Calculated properties

1. tetragonal La₂NiAuC in P4/mmm, #123: r²SCAN bulk modulus B 96 GPa
2. pyrochlore Yb₂V₂O₇: HSE theoretical smallest direct band-gap energy E_g,dir 2.23 eV
3. orthorhombic MoNi₂Rh in Pmmn, #59: r²SCAN product of resistivity and electron mean free path along the least favourable axis 19.3 ×10⁻¹⁶ Ω m²
4. monoclinic Sc₂InYN₄ in P2/m, #10: GGA-PBEsol E_f -1.43 eV/atom
5. tetragonal HfFeNiSi₂ in I4̄m2, #119: WC average DOS within approximately ±0.2 eV of the Fermi level 0.588 states/eV per atom
6. rhombohedral CrIrO₆ in R3̄, #148: r²SCAN mean atomic volume 10.5 Å³/atom
7. orthorhombic FePO₄ in C222₁, #20, interstitial Li atom: r2SCAN+U E_b of one added Li atom 2.92 eV, single-Li insertion potential 2.92 V, ΔV on adding one Li atom -10.5 Å3, change in the cell's net magnetic moment due to a single lithium interstitial 1 μ_B
8. CaZn2Ge2 in C2/m: r²SCAN mean imaginary part of the interband dielectric function from 800 to 2500 nm 23
9. Ca2LaRuO6 in Pc, (10-1) surface, ending in O over O, O and CaLaRu, from the bulk band edges: r²SCAN surface electron affinity (EA) 3.59 eV
10. monoclinic NiCr₂O₇ in P2₁/c, #14, temperature: 300: r2SCAN+U phonon mean free path at 50% cumulative lattice thermal conductivity at 300 K (BTE, r2SCAN+U) 8.3 nm
11. Ta2W7 in P-1: r²SCAN ρ 18.68 g/cc, E_compound − E_competing phases 12 meV/atom, E_coh per atom 8.04 eV/atom, density of states at the Fermi level 0.36 per eV per atom
12. tetragonal PuNTe in P4/nmm, #129: rVV10 lattice parameter along the a axis 3.976 Å, c-axis lattice parameter 7.757 Å
13. hexagonal Sr₆PtBi₂ in P6̄2m, #189: r2SCAN+rVV10 electronic density of states at the Fermi level N(E_F) 0.34 per eV per atom
14. Sr5Rh2Zn5 in C2/m: r²SCAN mean atomic volume 27.1 Å³/atom
15. orthorhombic Hf₃VCo₂Ge₃ in Amm2, #38: r²SCAN Θ_D (elastic) 366.5 K
16. monoclinic La₄NiIn in C2/c, #15: r²SCAN La 5d PDOS per atom integrated over occupied states 2.3, lanthanum 5d band centre (filled states only, Fermi level at zero) -1.33 eV, La 4f PDOS per atom integrated over occupied states 0.1, lanthanum 4f band centre (filled states only, Fermi level at zero) -1.13 eV, Ni 3d PDOS per atom integrated over occupied states 8.8, nickel 3d band centre (filled states only, Fermi level at zero) -2.12 eV
17. tetragonal Ti₈ON₄ in P4̄m2, #115, (101)-oriented surface, top layer a half-occupied layer of Ti, then Ti₂ON: r²SCAN electron work function 3.01 eV
18. PrP5 in P21/m, electrons: HSE thermopower S with 1e+18 carriers/cm³ at 900 K -176 uV/K, thermopower S with 1e+19 carriers/cm³ at 900 K -317 uV/K, thermopower S with 1e+20 carriers/cm³ at 900 K -173 uV/K
19. tetragonal Na₂CdZnBr₄ in I4̄2m, #121: derived from G₀W₀@HSE06 G0W0 correction to the HSE06 band gap 1.51 eV
20. tetragonal CuInGa₄Se₈ in P4̄2m, #111: r²SCAN E_f -0.66 eV/atom
21. rhombohedral Mg₂Zn₃SSe₄ in R3m, #160, +3% biaxial strain in the (10-10) plane: r²SCAN electron band mass 0.17 m₀
22. orthorhombic La₄RhGe₃ in Pmm2, #25: r²SCAN product of resistivity and electron mean free path along the least favourable axis 58.5 ×10⁻¹⁶ Ω m², current spin polarization -10 %
23. monoclinic CrNbSe₅ in P2₁/m, #11: r2SCAN+rVV10 average net Bader charge per Cr atom 1.24 e, average net Bader charge per Nb atom 1.66 e, average net Bader charge per Se atom -0.58 e
24. orthorhombic Ru₃Rh₅ in Pmm2, #25: r²SCAN bare conduction-electron plasma energy E_p 6.01 eV, minimum unscreened ħω_p over polarizations 4.96 eV, energy of the lowest plasmon mode 9.94 eV, LSPR quality factor −ε′/ε″ (λ = 633 nm) 0.39, percentage of solar radiation absorbed by an opaque slab 23 %, light transmittance τ_v of a 10 nm layer 7 %